compound & space group & system & method & remark & result \\
\hline
Pb$_{2}$Na$_{2}$S$_{3}$ & No. 12 & -0.75% strain applied along the [001] axis & DFT-r2SCAN & without LO-TO splitting & highest phonon wavenumber at q = 0 (without LO–TO splitting) 262 cm⁻¹ \\
YPd5Au2 & Pbam & - & DFT-r2SCAN & - & 4d-projected local density of states at the Fermi level per eV per yttrium atom 0.21; 4d-projected local density of states at the Fermi level per eV per palladium atom 0.23; 5d-projected local density of states at the Fermi level per eV per gold atom 0.059 \\
AlZnRbAs$_{2}$ & No. 67 & - & DFT-HSE06 & - & calculated minimum direct energy gap 1.59 eV; calculated SOC-corrected band gap 1.56 eV \\
Au$_{2}$BaSiSe$_{3}$S & No. 1 & - & r²SCAN+rVV10 & - & calculated minimum direct band gap with spin-orbit coupling 1.25 eV \\